Compound & Symmetry & Method & Result \\
\hline
Zn$_4$CdSe$_4$Te & R3m, rhombohedral & r2SCAN & unit cell volume (hexagonal axes) 749.2 Å³; number of formula units Z 3 \\
TlSn2Se3 & P-3m1 & r²SCAN+rVV10 & unit cell volume (6 atoms) 162.9 Å³ \\
Pt2CuAl & Fm-3m & SCAN & unit cell volume (16 atoms) 213.7 Å³ \\
GeSe & R$\bar{3}$m, rhombohedral & r²SCAN+rVV10 & unit cell volume (hexagonal axes, 12 atoms) 286.0 Å³; volume per atom 23.83 Å³ \\
ReMnNb$_{10}$ & I4/mmm, tetragonal & LDA & unit cell volume 391.3 Å³; number of atoms in the cell 24 \\
CuSbTe & C2/m, monoclinic & r²SCAN+rVV10 & unit cell volume (Z = 4) 334.8 Å³ \\
Fe$_2$O$_3$ & R$\bar{3}$c, rhombohedral & MACE-MPA-0 (machine-learned potential) & unit cell volume (hexagonal axes, Z = 6) 327.2 Å³ \\
YW4Cu3O12 & Im-3 & HSE06 & unit cell volume (Z = 2) 438.4 Å³ \\
Sc$_2$Lu$_2$S$_4$BrCl$_3$ & Fmm2, orthorhombic & PET-OMAD-S+D3(BJ) (machine-learned potential) & unit cell volume 1100 Å³; number of formula units Z 4 \\
In$_2$CuAgSeSTe$_2$ & P1, triclinic & optPBE-vdW & unit cell volume 235.4 Å³; number of formula units Z 1 \\
Al2B4As3PSb2 & Cm & HSE06 & unit cell volume (Z = 2) 425.7 Å³ \\
wurtzite InN & P63mc & PET-OMat-S (machine-learned potential) & unit cell volume (4 atoms) 64.35 Å³ \\